La₆YSe₈ (Fm3̄m) was studied in r2SCAN+rVV10, where its E above hull equals 13 meV per atom, its E_coh equals 5.69 eV per atom, its N(E_F) equals 0.45 per eV per atom, its bare linear specific-heat coefficient γ_b equals 15.9 mJ/(mol K²) and its D_calc equals 5.85 g cm⁻³. Within r2SCAN, Ag₄BiF₁₀ (I4/m) is found to have an E above hull of 66 meV per atom, an E_coh of 3.09 eV per atom, a N(E_F) of 0.23 per eV per atom, a bare linear specific-heat coefficient γ_b of 8.0 mJ/(mol K²), a D_calc of 6.65 g cm⁻³ and a DFT+SOC formation energy of -1.549 eV per atom. Mg₃Ag₂Au₂ (C2/m) was studied in r2SCAN, where its E above hull equals 40 meV per atom, its E_coh equals 2.91 eV per atom, its N(E_F) equals 0.27 per eV per atom, its bare linear specific-heat coefficient γ_b equals 4.55 mJ/(mol K²), its D_calc equals 9.14 g cm⁻³ and its DFT+SOC formation energy equals -0.389 eV per atom. BaNi3Ge2 (P63/mmc) was studied in r2SCAN, where its E above hull equals 22 meV per atom, its E_coh equals 4.37 eV per atom, its N(E_F) equals 0.54 per eV per atom, its bare linear specific-heat coefficient γ_b equals 7.62 mJ/(mol K²) and its D_calc equals 7.16 g cm⁻³. Within r2SCAN, BaAg₃Ga₂ (P6/mmm) is found to have an E above hull of 89 meV per atom, an E_coh of 2.93 eV per atom, a N(E_F) of 0.63 per eV per atom, a bare linear specific-heat coefficient γ_b of 8.94 mJ/(mol K²) and a D_calc of 7.53 g cm⁻³. Sc₅PtAu₄ (P4/mmm) was studied in r2SCAN, where its E above hull equals 6 meV per atom, its E_coh equals 4.90 eV per atom, its N(E_F) equals 0.57 per eV per atom, its bare linear specific-heat coefficient γ_b equals 13.5 mJ/(mol K²), its D_calc equals 10.54 g cm⁻³ and its DFT+SOC formation energy equals -0.967 eV per atom. Within r2SCAN, ScPtZn (Cmcm) is found to have an E above hull of 0.0 meV per atom, an E_coh of 4.74 eV per atom, a N(E_F) of 0.44 per eV per atom, a bare linear specific-heat coefficient γ_b of 3.15 mJ/(mol K²), a D_calc of 9.88 g cm⁻³ and a DFT+SOC formation energy of -1.002 eV per atom. LaVN₂ (C2) was studied in r2SCAN, where its E above hull equals 57 meV per atom, its E_coh equals 5.96 eV per atom, its N(E_F) equals 0.24 per eV per atom, its bare linear specific-heat coefficient γ_b equals 2.20 mJ/(mol K²) and its D_calc equals 6.01 g cm⁻³. Within r2SCAN, NiInGa₂ (Cmcm) is found to have an E above hull of 102 meV per atom, an E_coh of 3.36 eV per atom, a N(E_F) of 0.27 per eV per atom, a bare linear specific-heat coefficient γ_b of 2.52 mJ/(mol K²) and a D_calc of 7.99 g cm⁻³. Pd8ZnAl2 (C2/m) was studied in r2SCAN, where its E above hull equals 27 meV per atom, its E_coh equals 4.35 eV per atom, its N(E_F) equals 0.34 per eV per atom, its bare linear specific-heat coefficient γ_b equals 8.8 mJ/(mol K²) and its D_calc equals 10.08 g cm⁻³. Within r2SCAN, Pd2TaAl (P4/mmm) is found to have an E above hull of 64 meV per atom, an E_coh of 5.52 eV per atom, a N(E_F) of 0.55 per eV per atom, a bare linear specific-heat coefficient γ_b of 5.20 mJ/(mol K²), a D_calc of 11.6 g cm⁻³ and a DFT+SOC formation energy of -0.583 eV per atom. Within r2SCAN, Ca2ZnGa7 (P-4m2) is found to have an E above hull of 1 meV per atom, an E_coh of 2.98 eV per atom, a N(E_F) of 0.21 per eV per atom, a bare linear specific-heat coefficient γ_b of 4.9 mJ/(mol K²) and a D_calc of 5.41 g cm⁻³. Within r2SCAN, MnRh5Zn6 (Immm) is found to have an E above hull of 0.0 meV per atom, an E_coh of 3.73 eV per atom, a N(E_F) of 0.28 per eV per atom, a bare linear specific-heat coefficient γ_b of 8.0 mJ/(mol K²) and a D_calc of 9.89 g cm⁻³. Within r2SCAN, CaNi₅Sn (Pnma) is found to have an E above hull of 43 meV per atom, an E_coh of 4.26 eV per atom, a N(E_F) of 0.83 per eV per atom, a bare linear specific-heat coefficient γ_b of 13.79 mJ/(mol K²), a D_calc of 7.63 g cm⁻³ and a DFT+SOC formation energy of -0.172 eV per atom. BaZn₂ (Imma) was studied in r2SCAN, where its E above hull equals 26 meV per atom, its E_coh equals 1.86 eV per atom, its N(E_F) equals 0.54 per eV per atom, its bare linear specific-heat coefficient γ_b equals 3.81 mJ/(mol K²) and its D_calc equals 5.76 g cm⁻³. Within r2SCAN, La₂MgRh₄Sb₃ (P4̄m2) is found to have an E above hull of 4 meV per atom, an E_coh of 4.82 eV per atom, a N(E_F) of 0.54 per eV per atom, a bare linear specific-heat coefficient γ_b of 12.8 mJ/(mol K²), a D_calc of 8.45 g cm⁻³ and a DFT+SOC formation energy of -0.920 eV per atom. Ta₅Si₃B (P6₃/mcm) was studied in r2SCAN, where its E above hull equals 10 meV per atom, its E_coh equals 7.34 eV per atom, its N(E_F) equals 0.39 per eV per atom, its bare linear specific-heat coefficient γ_b equals 8.37 mJ/(mol K²), its D_calc equals 12.69 g cm⁻³ and its DFT+SOC formation energy equals -0.680 eV per atom. Within r2SCAN, Hf₄Ti₂C₃S₃ (C2/c) is found to have an E above hull of 14 meV per atom, an E_coh of 7.00 eV per atom, a N(E_F) of 0.19 per eV per atom, a bare linear specific-heat coefficient γ_b of 5.4 mJ/(mol K²), a D_calc of 9.22 g cm⁻³ and a DFT+SOC formation energy of -1.452 eV per atom. Ca2Pd3Zn (R-3m) was studied in r2SCAN, where its E above hull equals 0.0 meV per atom, its E_coh equals 3.72 eV per atom, its N(E_F) equals 0.30 per eV per atom, its bare linear specific-heat coefficient γ_b equals 4.26 mJ/(mol K²) and its D_calc equals 6.90 g cm⁻³. Within r2SCAN, EuAl3AmO7 (Cmm2) is found to have an E above hull of 0.0 meV per atom, an E_coh of 6.24 eV per atom, a N(E_F) of 0.80 per eV per atom, a bare linear specific-heat coefficient γ_b of 22.8 mJ/(mol K²), a D_calc of 6.14 g cm⁻³ and a DFT+SOC formation energy of -3.323 eV per atom. Within r2SCAN, NbIr (P4/mmm) is found to have an E above hull of 0.0 meV per atom, an E_coh of 7.37 eV per atom, a N(E_F) of 0.75 per eV per atom, a bare linear specific-heat coefficient γ_b of 3.54 mJ/(mol K²), a D_calc of 14.95 g cm⁻³ and a DFT+SOC formation energy of -0.583 eV per atom. In experiments on it, the density is 15.2 g/cm³ (L1_0). Within r2SCAN, SrPtSn₄ (Cmcm) is found to have an E above hull of 73 meV per atom, an E_coh of 3.89 eV per atom, a N(E_F) of 0.43 per eV per atom, a bare linear specific-heat coefficient γ_b of 6.00 mJ/(mol K²), a D_calc of 8.10 g cm⁻³ and a DFT+SOC formation energy of -0.456 eV per atom. Within r2SCAN, BaSr4Mg (P4/mmm) is found to have an E above hull of 21 meV per atom, an E_coh of 1.83 eV per atom, a N(E_F) of 0.74 per eV per atom, a bare linear specific-heat coefficient γ_b of 10.44 mJ/(mol K²) and a D_calc of 2.73 g cm⁻³. YFeGe3 (Cmmm) was studied in r2SCAN, where its E above hull equals 62 meV per atom, its E_coh equals 4.47 eV per atom, its N(E_F) equals 0.29 per eV per atom, its bare linear specific-heat coefficient γ_b equals 3.40 mJ/(mol K²) and its D_calc equals 6.48 g cm⁻³. Within r2SCAN, LaCu2GaSi (I4mm) is found to have an E above hull of 11 meV per atom, an E_coh of 4.40 eV per atom, a N(E_F) of 0.37 per eV per atom, a bare linear specific-heat coefficient γ_b of 4.35 mJ/(mol K²) and a D_calc of 6.82 g cm⁻³. Within r2SCAN, Nb8V2Mo (C2/m) is found to have an E above hull of 45 meV per atom, an E_coh of 6.04 eV per atom, a N(E_F) of 1.06 per eV per atom, a bare linear specific-heat coefficient γ_b of 27.4 mJ/(mol K²) and a D_calc of 8.31 g cm⁻³. Within r2SCAN, Ca₂Pt₃Ga₄Si (P4̄m2) is found to have an E above hull of 86 meV per atom, an E_coh of 4.52 eV per atom, a N(E_F) of 0.38 per eV per atom, a bare linear specific-heat coefficient γ_b of 9.0 mJ/(mol K²), a D_calc of 8.70 g cm⁻³ and a DFT+SOC formation energy of -0.777 eV per atom. MgTi₅Co₄ (P4/mmm) was studied in r2SCAN, where its E above hull equals 56 meV per atom, its E_coh equals 4.67 eV per atom, its N(E_F) equals 0.54 per eV per atom, its bare linear specific-heat coefficient γ_b equals 12.7 mJ/(mol K²) and its D_calc equals 5.68 g cm⁻³. Mg₄In₅Al (P4/mmm) was studied in r2SCAN, where its E above hull equals 45 meV per atom, its E_coh equals 2.31 eV per atom, its N(E_F) equals 0.38 per eV per atom, its bare linear specific-heat coefficient γ_b equals 9.0 mJ/(mol K²) and its D_calc equals 5.18 g cm⁻³. Within r2SCAN, FeIr3 (Pmmn) is found to have an E above hull of 46 meV per atom, an E_coh of 6.58 eV per atom, a N(E_F) of 0.70 per eV per atom, a bare linear specific-heat coefficient γ_b of 6.60 mJ/(mol K²), a D_calc of 19.1 g cm⁻³ and a DFT+SOC formation energy of -0.072 eV per atom. When FeIr3 (chengdeite, Pm-3m) is measured, the density is 19.3 g/cm³ (X-ray density). Within r2SCAN, SrLaB₁₂ (P4/mmm) is found to have an E above hull of 0.0 meV per atom, an E_coh of 6.30 eV per atom, a N(E_F) of 0.08 per eV per atom, a bare linear specific-heat coefficient γ_b of 2.5 mJ/(mol K²) and a D_calc of 4.09 g cm⁻³. Within r2SCAN+rVV10, rock-salt YbSe (Fm-3m) is found to have an E above hull of 0.0 meV per atom, an E_coh of 4.77 eV per atom, a N(E_F) of 0.47 per eV per atom, a bare linear specific-heat coefficient γ_b of 2.24 mJ/(mol K²), a D_calc of 8.65 g cm⁻³ and a DFT+SOC formation energy of -2.273 eV per atom. Measurements on it find a formation enthalpy of -443.9 kJ/mol (298 K).